r2SCAN + SOC run on SrSO₄ (No. 88) finished: r2SCAN band gap with spin-orbit coupling = 6.82 eV
r2SCAN + SOC run on Cu3TaTeSe2S (Cm) finished: r2SCAN band gap with spin-orbit coupling = 1.53 eV
r2SCAN + SOC run on Ba3CaSb2O9 (P-3m1) finished: r2SCAN band gap with spin-orbit coupling = 1.85 eV
r2SCAN + SOC run on (NH₄)₄(CO₃)(HCO₃)₂·H₂O (No. 42) finished: r2SCAN band gap with spin-orbit coupling = 5.44 eV